Computed values

CeNi4Cd (space group F-43m) / r²SCAN / reflectance (λ = 450 nm) 52 % / reflectance (λ = 550 nm) 64 % / reflectance (λ = 633 nm) 60 % / reflectance (λ = 650 nm) 61 %
Rb2Mo3O9(SeO3) (space group P6_3), (10-10) facet, a half-occupied layer of O termination above a half-occupied layer of O and O, from the bulk band edges / r²SCAN / E_vac − E_VBM 7.43 eV
Sc3ZrRh4 (space group R-3m) / r²SCAN / elastic tensor component C11 210 GPa / elastic tensor component C12 136 GPa / elastic tensor component C13 117 GPa / elastic tensor component C33 230 GPa / elastic tensor component C44 25.0 GPa / elastic tensor component C14 -21.5 GPa
chlorspodiosite (Ca2(PO4)Cl), holes in the valence band / r2SCAN + SOC / thermopower S with 1e+18 carriers/cm³ at 900 K 784 uV/K / thermopower S with 1e+19 carriers/cm³ at 900 K 586 uV/K / thermopower S with 1e+20 carriers/cm³ at 900 K 388 uV/K / thermopower S with 1e+21 carriers/cm³ at 900 K 190 uV/K